formula	symmetry	system	theory	E_a(H2(g) dissociative adsorption, RPBE) [eV]	RPBE energy of H2 fragments coadsorbed on neighboring sites [eV]
ThGa3N	P4/nmm	(001) surface	RPBE	0.11	-0.95